{"formula": "monoclinic Cu₂ZnSiTe₂Se₂", "sg": "C2, no. 5", "xc": "HSE06", "unit cell volume (Z = 2) [Å³]": 385.6}
{"formula": "hexagonal EuCu", "sg": "P6₃/mmc, no. 194", "xc": "HSE06", "volume of the conventional unit cell (Z = 4) [Å³]": 246.3}
{"formula": "orthorhombic HfCuAl", "sg": "Imma, no. 74", "xc": "r²SCAN", "cell volume (Z = 4) [Å³]": 189.5, "volume per atom [Å³]": 15.79}
{"formula": "orthorhombic ZrMoGe", "sg": "Pnma, no. 62", "xc": "r2SCAN+rVV10", "conventional cell volume [Å³]": 208.0, "number of atoms in the cell": 12, "volume per atom [Å³]": 17.33}
{"formula": "tetragonal CeMn₂Si₂", "sg": "I4/mmm, no. 139", "xc": "r²SCAN", "volume of the conventional unit cell (10 atoms) [Å³]": 177.6}
{"formula": "rhombohedral KSnBiAs₂", "sg": "R3m, no. 160", "xc": "r2SCAN+rVV10", "unit cell volume (hexagonal axes, 15 atoms) [Å³]": 443.2, "volume per atom [Å³]": 29.55}
{"formula": "rock-salt NaF", "xc": "PBEsol", "unit cell volume (Z = 4) [Å³]": 100.3}
{"formula": "monoclinic Rb₅AuBi₂", "sg": "C2/m, no. 12", "xc": "r²SCAN", "volume of the unit cell [Å³]": 1484, "number of atoms in the cell": 32}
{"formula": "monoclinic PbSe₂O₅", "sg": "P2₁/c, no. 14", "xc": "MACE-MPA-0 (machine-learned potential)", "cell volume [Å³]": 569.5, "number of formula units Z": 4}
{"formula": "trigonal Ca₂Pt₇Si₁₂", "sg": "P3̄, no. 147", "xc": "r²SCAN", "unit-cell volume (Z = 1) [Å³]": 341.2}
{"formula": "trigonal GaAlNP", "sg": "P3m1, no. 156", "xc": "PET-MAD-S 1.6 (machine-learned potential)", "unit cell volume (Z = 1) [Å³]": 61.87, "volume per atom [Å³]": 15.47}
{"formula": "orthorhombic CdV₂O₅", "sg": "Cmcm, no. 63", "xc": "r²SCAN", "unit-cell volume (Z = 4) [Å³]": 450.9}
{"formula": "tetragonal Hf₂ReB₂", "sg": "P4/mbm, no. 127", "xc": "r²SCAN", "unit-cell volume (10 atoms) [Å³]": 129.7}
{"formula": "rhombohedral Bi₃GaSe₆", "sg": "R3m, no. 160", "xc": "GFN1-xTB (tight binding)", "unit cell volume (hexagonal axes) [Å³]": 739.9, "number of atoms in the cell": 30, "volume per atom [Å³]": 24.66}
{"formula": "monoclinic Fe₃Pt₃PdNi₅", "sg": "Pm, no. 6", "xc": "PBE", "unit-cell volume [Å³]": 154.8, "number of atoms in the cell": 12}
{"formula": "AlAsGeSe", "sg": "P3m1", "xc": "optB88-vdW", "unit cell volume (4 atoms) [Å³]": 101.7}
{"formula": "CrVO4-type InPO₄", "sg": "Cmcm, no. 63", "xc": "HSEsol", "unit cell volume (Z = 4) [Å³]": 286.3, "volume per atom [Å³]": 11.93}
{"formula": "monoclinic ordered Ti₂Ga₀.₅Al₀.₅", "sg": "C2/m, no. 12", "xc": "r²SCAN", "unit-cell volume [Å³]": 195.1, "number of atoms in the cell": 12}
{"formula": "monoclinic NaScAs₂O₇", "sg": "C2, no. 5", "xc": "r²SCAN", "volume of the unit cell (Z = 2) [Å³]": 289.0}
{"formula": "hexagonal TlPaF₆", "sg": "P6₃/mmc, no. 194", "xc": "r²SCAN", "cell volume (Z = 2) [Å³]": 465.3, "volume per atom [Å³]": 29.08}
{"formula": "Bi12MoSb11Te36", "sg": "P1", "xc": "r2SCAN+rVV10", "cell volume V (60 atoms) [Å³]": 2027}
{"formula": "cubic WS₃", "sg": "Pm3̄m, no. 221", "xc": "PBE+D3(BJ)", "unit cell volume [Å³]": 100.5, "number of formula units Z": 1}
{"formula": "hexagonal CaNi₂Ge", "sg": "P6₃/mmc, no. 194", "xc": "r²SCAN", "unit cell volume [Å³]": 139.4, "number of formula units Z": 2, "volume per atom [Å³]": 17.42}
{"formula": "tetragonal Li₂BaSbP", "sg": "I4mm, no. 107", "xc": "SOGGA11-X", "conventional cell volume [Å³]": 233.9, "number of formula units Z": 2}